We ran HSE on a fluorine dopant on a sulfur site (F_S) in monoclinic Cu2ZnIn2S5 in Cm (position 2a, x/a = 0.5, y/b = 0, z/c = 0.77) and found that its transition level above valence band (+1/0) is 1.14 eV and its transition level below conduction band (+1/0) is 0.02 eV.